formula & case & method & remark & 3D migration barrier [eV] \\
\hline
zinc-blende BAs & interstitial molybdenum (Moᵢ) diffusion, 1+ charge state, unpaired electrons: 1 & RPA+ on HSE06's orbitals & If the spin changes on the way, to 3 unpaired electrons, the barrier in r2SCAN could be as low as 3.10 eV; If the spin changes on the way, to 3 unpaired electrons, the barrier in HSE06 could be as low as 3.05 eV; HSE06's own value at that k-point differs by 0.33 eV from that with the cell's usual sampling, so the defect's levels disperse or its state differs; this method missed its lab check & 3.52 \\